With PET-MAD-S 1.6 (machine-learned potential), we obtain for InAlAsSb (P3m1, trigonal) a volume of the conventional unit cell of 115.7 Å³, a number of formula units Z of 1 and a volume per atom of 28.92 Å³.

With r2SCAN+U+rVV10, we obtain for chromium(III) iodide (P6_3/mcm, hexagonal) a volume of the conventional unit cell of 284.4 Å³ and a number of formula units Z of 2.

Calculations on PtTiCuAl3 (Pmm2) with HISS yield a volume of the conventional unit cell (Z = 1) of 101.0 Å³.

Calculations on Ti6RuTeSe (P-62m, hexagonal) with PET-OMat-S (machine-learned potential) yield a volume of the conventional unit cell of 308.9 Å³ and a number of formula units Z of 2.

With DFT (r2SCAN), we obtain for Pd4CuSb (Cmmm) a volume of the conventional unit cell (Z = 2) of 184.1 Å³ and a volume per atom of 15.34 Å³.

With DFT (r2SCAN), we obtain for Na2MgH4 (Pbam) a volume of the conventional unit cell of 168.1 Å³, a number of atoms in the cell of 14 and a volume per atom of 12.01 Å³.

With DFT (r2SCAN), we obtain for HfZrN2S (P3m1, trigonal) a volume of the conventional unit cell of 72.10 Å³ and a number of formula units Z of 1.

With PET-MAD-S 1.6+D3(BJ) (machine-learned potential), we obtain for NaLi2AgI4 (I-4, tetragonal) a volume of the conventional unit cell of 554.4 Å³ and a number of formula units Z of 2.

Calculations on Zr3Co4Si4 (I4/mmm, tetragonal) with DFT (r2SCAN) yield a volume of the conventional unit cell of 311.5 Å³, a number of atoms in the cell of 22 and a volume per atom of 14.16 Å³.

Calculations on α-quartz silicon dioxide with Vashishta (force field) yield a volume of the conventional unit cell (9 atoms) of 113.2 Å³.

Calculations on NbPdSi (P6_3/mmc, hexagonal) with rSCAN yield a volume of the conventional unit cell of 91.24 Å³, a number of formula units Z of 2 and a volume per atom of 15.21 Å³.

Calculations on Ba3HfZr2O9 (P4/mmm, tetragonal) with DFT-PBE yield a volume of the conventional unit cell (Z = 1) of 226.2 Å³.

Calculations on Ti (Im-3m) with DFT (LDA) yield a volume of the conventional unit cell (2 atoms) of 31.62 Å³ and a volume per atom of 15.81 Å³.

With SevenNet-l3i5 (machine-learned potential), we obtain for YSc3AlInN6 (Pmm2, orthorhombic) a volume of the conventional unit cell of 143.9 Å³, a number of formula units Z of 1 and a volume per atom of 11.99 Å³.

With r2SCAN+U, we obtain for hexagonal samarium manganite a volume of the conventional unit cell of 394.5 Å³ and a number of atoms in the cell of 30.

Calculations on Au3V2O8 (P-1) with r2SCAN+U yield a volume of the conventional unit cell of 183.6 Å³, a number of atoms in the cell of 13 and a volume per atom of 14.12 Å³.